Hf3Mn2Zn (P4/mmm) by r²SCAN -> ħω_p 4.10 eV, √⟨v_F²⟩ 3.28 ×10⁵ m/s, bulk resistivity × electron mean free path 11.0 ×10⁻¹⁶ Ω m², smallest principal plasma frequency 2.23 eV, maximum Drude plasma frequency 4.76 eV, ρλ along the most favorable axis 8.29 ×10⁻¹⁶ Ω m²
tetragonal ZrIrPdZn (I-4m2, No. 119) by r²SCAN -> ħω_p 4.83 eV, √⟨v_F²⟩ 7.04 ×10⁵ m/s, bulk resistivity × electron mean free path 15.0 ×10⁻¹⁶ Ω m², smallest principal plasma frequency 2.57 eV, maximum Drude plasma frequency 7.53 eV, ρλ along the most favorable axis 6.21 ×10⁻¹⁶ Ω m²
orthorhombic LaY3Bi4 (Cmmm, No. 65) by r²SCAN+rVV10 -> ħω_p 1.74 eV, √⟨v_F²⟩ 5.86 ×10⁵ m/s, bulk resistivity × electron mean free path 98.0 ×10⁻¹⁶ Ω m², smallest principal plasma frequency 1.69 eV, maximum Drude plasma frequency 1.85 eV, ρλ along the most favorable axis 88.2 ×10⁻¹⁶ Ω m²
orthorhombic BaCaGe4 (Immm, No. 71) by r²SCAN -> ħω_p 4.57 eV, √⟨v_F²⟩ 7.48 ×10⁵ m/s, bulk resistivity × electron mean free path 18.5 ×10⁻¹⁶ Ω m², smallest principal plasma frequency 2.76 eV, maximum Drude plasma frequency 5.86 eV, ρλ along the most favorable axis 12.3 ×10⁻¹⁶ Ω m²
orthorhombic Sc6MnZn5 (Immm, No. 71) by r²SCAN -> ħω_p 3.45 eV, √⟨v_F²⟩ 3.14 ×10⁵ m/s, bulk resistivity × electron mean free path 15.3 ×10⁻¹⁶ Ω m², smallest principal plasma frequency 3.01 eV, maximum Drude plasma frequency 3.77 eV, ρλ along the most favorable axis 12.9 ×10⁻¹⁶ Ω m²
tetragonal La2Au3Sn6 (I4mm, No. 107) by r²SCAN -> ħω_p 3.67 eV, √⟨v_F²⟩ 5.53 ×10⁵ m/s, bulk resistivity × electron mean free path 22.5 ×10⁻¹⁶ Ω m², smallest principal plasma frequency 2.65 eV, maximum Drude plasma frequency 4.08 eV, ρλ along the most favorable axis 18.4 ×10⁻¹⁶ Ω m²
tetragonal LaCoSi3 (I4mm, No. 107) by r²SCAN -> ħω_p 3.83 eV, √⟨v_F²⟩ 5.03 ×10⁵ m/s, bulk resistivity × electron mean free path 17.9 ×10⁻¹⁶ Ω m², smallest principal plasma frequency 3.50 eV, maximum Drude plasma frequency 3.98 eV, ρλ along the most favorable axis 17.4 ×10⁻¹⁶ Ω m²
CuSbSe2 (R3m) by r²SCAN+rVV10 -> ħω_p 2.21 eV, √⟨v_F²⟩ 4.04 ×10⁵ m/s, bulk resistivity × electron mean free path 41.8 ×10⁻¹⁶ Ω m², smallest principal plasma frequency 1.60 eV, maximum Drude plasma frequency 2.46 eV, ρλ along the most favorable axis 33.4 ×10⁻¹⁶ Ω m²
hexagonal HfTi2B6 (P6/mmm, No. 191) by r²SCAN -> ħω_p 3.92 eV, √⟨v_F²⟩ 6.91 ×10⁵ m/s, bulk resistivity × electron mean free path 23.1 ×10⁻¹⁶ Ω m², smallest principal plasma frequency 3.77 eV, maximum Drude plasma frequency 3.99 eV, ρλ along the most favorable axis 21.8 ×10⁻¹⁶ Ω m²
tetragonal CoSn4 (P4/mmm, No. 123) by r²SCAN -> ħω_p 3.67 eV, √⟨v_F²⟩ 5.54 ×10⁵ m/s, bulk resistivity × electron mean free path 21.7 ×10⁻¹⁶ Ω m², smallest principal plasma frequency 3.64 eV, maximum Drude plasma frequency 3.73 eV, ρλ along the most favorable axis 19.2 ×10⁻¹⁶ Ω m²
SrCaInN (Cmcm) by r²SCAN -> ħω_p 2.57 eV, √⟨v_F²⟩ 4.65 ×10⁵ m/s, bulk resistivity × electron mean free path 38.2 ×10⁻¹⁶ Ω m², smallest principal plasma frequency 0.58 eV, maximum Drude plasma frequency 3.35 eV, ρλ along the most favorable axis 22.7 ×10⁻¹⁶ Ω m²
Tm2Au2In (P4/mbm) by r²SCAN -> ħω_p 4.20 eV, √⟨v_F²⟩ 5.43 ×10⁵ m/s, bulk resistivity × electron mean free path 16.6 ×10⁻¹⁶ Ω m², smallest principal plasma frequency 3.12 eV, maximum Drude plasma frequency 5.78 eV, ρλ along the most favorable axis 9.00 ×10⁻¹⁶ Ω m²